Calculated properties

h-BN (P63/mmc), interstitial F by hybrid DFT (HSE06) (remark: further charges may be stable) -> no-phonon line energy for electron trapping by the defect in charge state 0 4.62 eV, dFC (electron capture, initial charge state 0) 0.94 eV, classical barrier height Eb for radiationless electron capture at defect charge 0 3.61 eV, PL peak position for radiative electron capture by the 0 charge state 3.68 eV, emission bandwidth at 300 K for electron capture by a center of charge 0 0.79 eV
orthorhombic V2O5 (Pmmn, orthorhombic), substitutional Nb on the vanadium site by r2SCAN+rVV10 with HSE06 band edges (remark: further charges may be stable) -> no-phonon line energy for electron trapping by the defect in charge state +3 2.41 eV